{"compound": "Li2Ni3F12", "space_group": "P312", "method": "r²SCAN", "calculated minimum direct band gap [eV]": 1.08}
{"compound": "AlLa4", "space_group": "I4/m, tetragonal", "method": "r²SCAN", "mass density [g/cm^3]": 6.09, "formation energy ΔE_cp relative to the most competing phases [meV/atom]": 51, "atomisation energy per atom [eV atom⁻¹]": 4.02, "total density of states (TDOS) at E_F [per eV per atom]": 1.09}